Computed values

Within DFT (PBEsol), Zn2Zr3O8 (C2/m) is found to have a volume of the conventional unit cell of 328.5 Å³ and a number of atoms in the cell of 26. Within r2SCAN meta-GGA, MgBe2Te3 (Cc) is found to have a unit cell volume of 624.5 Å³ and a number of atoms in the cell of 24. Mn<sub>2</sub>GaSi (C2/m, monoclinic) was studied in r2SCAN meta-GGA, where its unit cell volume equals 231.5 Å³ and its number of atoms in the cell equals 16. LiCoPO4 (Cmcm) was studied in r2SCANh, where its conventional cell volume (Z = 4) equals 271.9 Å³. Within DFT (PBE), LiF is found to have a unit cell volume of 66.89 Å³, a number of atoms in the cell of 8 and a volume per atom of 8.361 Å³. cubic KCdF<sub>3</sub> was studied in PBEsol+U, where its cell volume (Z = 1) equals 84.72 Å³. Within r2SCAN+D4, phenakite-type Li<sub>2</sub>BeF<sub>4</sub> is found to have a cell volume (hexagonal axes) of 1338 Å³, a number of atoms in the cell of 126 and a volume per atom of 10.62 Å³. Within vdW-DF-cx, Ti2VC (P63/mmc) is found to have a cell volume (8 atoms) of 104.2 Å³ and a volume per atom of 13.02 Å³. Within DFT (PBE), LiMn<sub>6</sub>Ga<sub>2</sub>Ge<sub>4</sub> (P6/mmm, hexagonal) is found to have a cell volume V (13 atoms) of 188.1 Å³ and a volume per atom of 14.47 Å³. BaY<sub>2</sub>Se<sub>3</sub> (P-3m1, trigonal) was studied in OFR2, where its volume of the unit cell (Z = 1) equals 157.9 Å³. Within HSE06 hybrid DFT, GdSbO<sub>4</sub> (P2/c, monoclinic) is found to have a volume of the conventional unit cell of 155.6 Å³ and a number of atoms in the cell of 12. Co2RhNiAgAl5 (Amm2) was studied in DFT (PBEsol), where its volume of the unit cell equals 252.9 Å³ and its number of formula units Z equals 2.